Simulation summary

Ca₄Ti₄O₁₁ [Pm] / r2SCAN+U / unit cell volume: 225.7 Å³ / number of formula units Z: 1
C₆O₂N₄S₂ [P1̄] / r2SCAN+D4 / unit cell volume: 187.2 Å³ / number of formula units Z: 1